First-principles data

ScNb5C6 [C2/m] / r2SCAN / Fermi-level density of states 0.29 per eV per atom
Ca3AuSb2 [Pnma] / r2SCAN+rVV10 / Fermi-level density of states 0.29 per eV per atom
ordered Ta1.5Nb0.5GaC [P3m1] / r2SCAN / Fermi-level density of states 0.38 per eV per atom
Ag3In2SbSe6 [P-3m1] / r2SCAN / Fermi-level density of states 0.14 per eV per atom
ScZn3 [Pnma] / r2SCAN / Fermi-level density of states 0.43 per eV per atom